tetragonal La2Pt4AgGa3 [P-4m2]; r²SCAN; formation energy relative to the convex hull 33 meV/atom; cohesive energy Ec 5.15 eV atom⁻¹; total density of states (TDOS) at EF 0.39 per eV per atom; Sommerfeld constant without mass enhancement 9.1 mJ/(mol K²); D_calc 11.57 g/cm³; energy of formation including the spin-orbit interaction -0.932 eV atom⁻¹
cubic YAuPb [F-43m]; r²SCAN; formation energy relative to the convex hull 0.0 meV/atom; cohesive energy Ec 4.28 eV atom⁻¹; total density of states (TDOS) at EF 0.03 per eV per atom; Sommerfeld constant without mass enhancement 0.24 mJ/(mol K²); D_calc 10.43 g/cm³; energy of formation including the spin-orbit interaction -0.843 eV atom⁻¹
orthorhombic Tl2BiNpO8 [Cmmm]; r²SCAN; formation energy relative to the convex hull 79 meV/atom; cohesive energy Ec 4.33 eV atom⁻¹; total density of states (TDOS) at EF 0.08 per eV per atom; Sommerfeld constant without mass enhancement 2.4 mJ/(mol K²); D_calc 9.24 g/cm³; energy of formation including the spin-orbit interaction -1.502 eV atom⁻¹
tetragonal Zr4Mn4Si7 [I4/mmm]; r²SCAN; formation energy relative to the convex hull 5 meV/atom; cohesive energy Ec 5.24 eV atom⁻¹; total density of states (TDOS) at EF 0.50 per eV per atom; Sommerfeld constant without mass enhancement 17.5 mJ/(mol K²); D_calc 5.84 g/cm³
orthorhombic BaAgAu3 [Cmcm]; r²SCAN; formation energy relative to the convex hull 49 meV/atom; cohesive energy Ec 3.51 eV atom⁻¹; total density of states (TDOS) at EF 0.16 per eV per atom; Sommerfeld constant without mass enhancement 1.85 mJ/(mol K²); D_calc 11.34 g/cm³; energy of formation including the spin-orbit interaction -0.462 eV atom⁻¹
CrV2Se6 [C2/m]; r2SCAN+rVV10; formation energy relative to the convex hull 35 meV/atom; cohesive energy Ec 4.09 eV atom⁻¹; total density of states (TDOS) at EF 0.35 per eV per atom; Sommerfeld constant without mass enhancement 7.38 mJ/(mol K²); D_calc 5.56 g/cm³
La4YAu5 [P4/mmm]; r²SCAN; formation energy relative to the convex hull 65 meV/atom; cohesive energy Ec 4.54 eV atom⁻¹; total density of states (TDOS) at EF 0.72 per eV per atom; Sommerfeld constant without mass enhancement 17.0 mJ/(mol K²); D_calc 10.39 g/cm³; energy of formation including the spin-orbit interaction -0.867 eV atom⁻¹
rhombohedral Sc4Pd2Pt [R-3m]; r²SCAN; formation energy relative to the convex hull 86 meV/atom; cohesive energy Ec 5.17 eV atom⁻¹; total density of states (TDOS) at EF 0.61 per eV per atom; Sommerfeld constant without mass enhancement 10.01 mJ/(mol K²); D_calc 7.09 g/cm³; energy of formation including the spin-orbit interaction -0.878 eV atom⁻¹
tetragonal Sr2CuTe2F2 [P-4m2]; r²SCAN; formation energy relative to the convex hull 55 meV/atom; cohesive energy Ec 4.34 eV atom⁻¹; total density of states (TDOS) at EF 0.36 per eV per atom; Sommerfeld constant without mass enhancement 5.88 mJ/(mol K²); D_calc 5.44 g/cm³; energy of formation including the spin-orbit interaction -2.375 eV atom⁻¹
monoclinic Fe10Si [C2/m]; r²SCAN; formation energy relative to the convex hull 0.0 meV/atom; cohesive energy Ec 4.76 eV atom⁻¹; total density of states (TDOS) at EF 0.46 per eV per atom; Sommerfeld constant without mass enhancement 12.1 mJ/(mol K²); D_calc 7.67 g/cm³
orthorhombic Ba5RhAu2O [Cmc21]; r²SCAN; formation energy relative to the convex hull 36 meV/atom; cohesive energy Ec 3.82 eV atom⁻¹; total density of states (TDOS) at EF 0.55 per eV per atom; Sommerfeld constant without mass enhancement 11.70 mJ/(mol K²); D_calc 6.49 g/cm³; energy of formation including the spin-orbit interaction -0.996 eV atom⁻¹
cubic ScCu4Al [F-43m]; r²SCAN; formation energy relative to the convex hull 0.0 meV/atom; cohesive energy Ec 4.17 eV atom⁻¹; total density of states (TDOS) at EF 0.12 per eV per atom; Sommerfeld constant without mass enhancement 1.62 mJ/(mol K²); D_calc 6.62 g/cm³
tetragonal ScAu2Al2 [I4/mmm]; r²SCAN; formation energy relative to the convex hull 80 meV/atom; cohesive energy Ec 4.23 eV atom⁻¹; total density of states (TDOS) at EF 0.56 per eV per atom; Sommerfeld constant without mass enhancement 6.60 mJ/(mol K²); D_calc 8.87 g/cm³; energy of formation including the spin-orbit interaction -0.660 eV atom⁻¹
tetragonal V3Fe [P4/mmm]; r²SCAN; formation energy relative to the convex hull 20 meV/atom; cohesive energy Ec 4.74 eV atom⁻¹; total density of states (TDOS) at EF 0.69 per eV per atom; Sommerfeld constant without mass enhancement 6.52 mJ/(mol K²); D_calc 6.86 g/cm³
PdSbO4 [I41md]; r²SCAN; formation energy relative to the convex hull 0.0 meV/atom; cohesive energy Ec 4.05 eV atom⁻¹; total density of states (TDOS) at EF 0.12 per eV per atom; Sommerfeld constant without mass enhancement 1.62 mJ/(mol K²); D_calc 6.99 g/cm³; energy of formation including the spin-orbit interaction -1.048 eV atom⁻¹
tetragonal Ho2CoGa8 [P4/mmm]; r²SCAN; formation energy relative to the convex hull 9 meV/atom; total density of states (TDOS) at EF 0.32 per eV per atom; Sommerfeld constant without mass enhancement 8.4 mJ/(mol K²); D_calc 8.19 g/cm³